First-principles data

Crystal; Space group; Theory; Result
Cu₂BeBr₄; I4̄2m; DFT (PBEsol); "unit cell volume 320.7 Å³; number of atoms in the cell 14"
CoPS; Pmn2₁; r2SCAN+rVV10; "unit cell volume 80.07 Å³; number of atoms in the cell 6"
Na2ScAsSe2S2; P2/m; PET-MAD-S 1.6 (machine-learned potential); unit cell volume (Z = 1) 174.5 Å³
NaMn2O4; P-1; r2SCAN+U; "unit cell volume (Z = 1) 81.97 Å³; volume per atom 11.71 Å³"
CuPt₅; P6̄2m; HSEsol; unit cell volume (Z = 1) 86.41 Å³
ordered Hf₀.₇₅Zr₀.₂₅C; R3̄m; r2SCAN meta-GGA; unit cell volume (hexagonal axes, 24 atoms) 303.4 Å³
Mn₂Nd₂BaO₇; I4/mmm; r2SCAN meta-GGA; "unit cell volume 311.5 Å³; number of formula units Z 2; volume per atom 12.98 Å³"
Zn2Al; Cmmm; r2SCAN meta-GGA; "unit cell volume 180.3 Å³; number of formula units Z 4"
CuRhMo₂; Pmmm; PET-OMAD-S (machine-learned potential); unit cell volume (Z = 1) 55.20 Å³
SnAuZnLi; F4̄3m; r2SCAN+SOC; "unit cell volume 277.4 Å³; number of atoms in the cell 16"
BiSeCl; P2₁/m; MACE-MPA-0+D3(BJ) (machine-learned potential); "unit cell volume 178.3 Å³; number of formula units Z 2"
CaZn3Al; I4mm; r2SCAN meta-GGA; unit cell volume (Z = 2) 190.6 Å³
CuMnF4; P21/c; r2SCAN meta-GGA; "unit cell volume 146.2 Å³; number of formula units Z 2"
SnOsBe; I4mm; r2SCAN meta-GGA; "unit cell volume 86.61 Å³; number of formula units Z 2"
RhCuTe4; P2/m; HSE06 hybrid DFT; "unit cell volume 153.0 Å³; number of formula units Z 1"
Al₅TaTi₂; Pmmm; r2SCAN+rVV10; "unit cell volume 126.5 Å³; number of formula units Z 1; volume per atom 15.82 Å³"
Rb₂Cs₂Sb₂O₅; Cm; r2SCAN+rVV10; "unit cell volume 544.1 Å³; number of formula units Z 2; volume per atom 24.73 Å³"
antiperovskite InFe₃N; Pm3̄m; r2SCAN meta-GGA; unit cell volume (Z = 1) 58.70 Å³
CsSiS₃; P1̄; r2SCAN-L; "unit cell volume 279.5 Å³; number of formula units Z 2; volume per atom 27.95 Å³"
FeF2; P42/mnm; r2SCAN meta-GGA; unit cell volume (6 atoms) 71.92 Å³
FeCo6Al3; P21/m; r2SCAN meta-GGA; "unit cell volume 229.2 Å³; number of formula units Z 2"
ordered Ge₀.₅Si₃.₅C; R3m; DFT (PBEsol); "unit cell volume (hexagonal axes) 486.4 Å³; number of atoms in the cell 30; volume per atom 16.21 Å³"
ThGeTe; Pnma; r2SCAN+rVV10; "unit cell volume 327.7 Å³; number of formula units Z 4; volume per atom 27.31 Å³"
strontiofluorite (SrF₂); -; DFT-LDA; "unit cell volume 182.3 Å³; number of formula units Z 4"